Simulation summary

Crystal & Symmetry & Case & Method & Remark & E_vac − EF [eV] \\
\hline
SnPt₅Si & P4/mmm & (112)-oriented surface & r2SCAN meta-GGA & - & 5.22 \\
GaRuMnTa & F4̄3m & (110)-oriented surface, 4.3 Å thick film & r2SCAN meta-GGA & - & 4.39 \\
Bi₂Pd₅Sr & - & (001)-cut slab, slab thickness of about 12 Å, indexed in the ordered cell, Bi atoms nearest the surface replaced with Pb & AM05 & - & 3.76 \\
D022 NbAl3 & I4/mmm & (100) surface, 9.6 Å film & r2SCAN meta-GGA & - & 4.39 \\
CaTi2N3 & Immm & (100) surface, 9.9 Å film & DFT-LDA & - & 2.23 \\
WVC & P2₁2₁2 & (001)-oriented surface & r2SCAN meta-GGA & - & 3.71 \\
Ga₂Pd₂Ca & Fddd & (100)-oriented surface & r2SCAN meta-GGA & - & 3.70 \\
Sc5CuZn4 & P4/mmm & (110) surface, 9.3 Å film & r2SCAN meta-GGA & - & 3.80 \\
CrCoP₂ & P2₁/m & (010)-oriented surface, 7.7 Å thick film & DFT-LDA & doubtful & 4.80 \\
Sn₂Ga₃RhY₃ & P6̄2m & (101̄0)-oriented surface, 18.6 Å thick film & N12 & - & 3.13 \\
PdSc₃O & - & (100)-cut slab, slab thickness of about 9 Å, indexed in the ordered cell, Sc atoms nearest the surface replaced with In & GGA-PBEsol & - & 3.92 \\
Fe2Al3Si3 & P21/c & (010) surface, ending in Al over Fe4Al4Si6 & r2SCAN meta-GGA & - & 4.53 \\